DFT results

Calculations on HgF2 (space group Cmce) with r²SCAN yield a cell volume V of 550.4 Å³ and a number of formula units Z of 12.

Calculations on monoclinic Bi<sub>2</sub>S<sub>3</sub>Sb<sub>2</sub>Te<sub>3</sub> (space group Cm) with PET-OMat-S+D3(BJ) (machine-learned potential) yield a unit cell volume of 576.4 Å³ and a number of formula units Z of 2.

With PET-OMat-S (machine-learned potential), we obtain for hexagonal ordered W<sub>0.5</sub>Mo<sub>0.5</sub>Co<sub>3</sub> (space group P-6m2) a volume of the conventional unit cell of 91.83 Å³, a number of atoms in the cell of 8 and a volume per atom of 11.48 Å³.

Calculations on orthorhombic magnesium metaborate (space group Fdd2) with r²SCAN yield a cell volume V of 413.8 Å³ and a number of atoms in the cell of 56.

Calculations on orthorhombic lanthanum diantimonide (space group Cmce) with PET-OMat-S (machine-learned potential) yield a volume of the unit cell of 741.9 Å³ and a number of formula units Z of 8.

With r²SCAN, we obtain for tetragonal SiTaZr (space group P4/nmm) a conventional cell volume of 108.9 Å³ and a number of formula units Z of 2.

Calculations on tetragonal Ru<sub>2</sub>TaTi (space group P4/mmm) with PBE yield a unit cell volume (Z = 1) of 61.06 Å³ and a volume per atom of 15.26 Å³.

Calculations on monoclinic GaN<sub>2</sub>Sc (space group C2) with PBE yield a cell volume of 257.7 Å³ and a number of formula units Z of 6.

With r2SCAN+rVV10, we obtain for monoclinic AuI<sub>2</sub>Rb (space group C2/c) a volume of the unit cell of 665.4 Å³ and a number of atoms in the cell of 16.

With PET-OMat-S+D3(BJ) (machine-learned potential), we obtain for alpha-copper indium diselenide a cell volume V (16 atoms) of 389.4 Å³ and a volume per atom of 24.34 Å³.

Calculations on tetragonal IrPd<sub>2</sub>Pt (space group P4mm) with r²SCAN yield a cell volume of 59.28 Å³ and a number of atoms in the cell of 4.

Calculations on cubic AgAlLaY (space group F-43m) with r²SCAN yield a unit cell volume of 420.7 Å³, a number of formula units Z of 4 and a volume per atom of 26.30 Å³.

Calculations on tetragonal trivanadium heptoxide (space group I4/mmm) with r²SCAN yield a unit-cell volume of 694.8 Å³ and a number of atoms in the cell of 60.

Calculations on triclinic Si<sub>2</sub>Sn (space group P-1) with GFN1-xTB (tight binding) yield a volume of the conventional unit cell of 149.1 Å³, a number of atoms in the cell of 6 and a volume per atom of 24.85 Å³.

Calculations on triclinic As<sub>2</sub>B<sub>4</sub>GaP<sub>2</sub>Sb (space group P1) with r²SCAN yield a cell volume (Z = 1) of 151.6 Å³ and a volume per atom of 15.16 Å³.

With r²SCAN, we obtain for monoclinic Nb<sub>3</sub>O<sub>10</sub>Rh (space group Pm) a unit cell volume of 168.0 Å³ and a number of formula units Z of 1.